Task: estimate the MACE-MPA-0 (machine-learned potential) result for Sn7S2Se2Te3 (space group C2/m).
Answer: unit cell volume 816.2 Å³, number of formula units Z 2 and volume per atom 29.15 Å³

Q: What does DFT (PBEsol) give for LuPtSi (space group Pnma)?
A: The unit-cell volume (Z = 4) is 208.9 Å³ and the volume per atom is 17.41 Å³.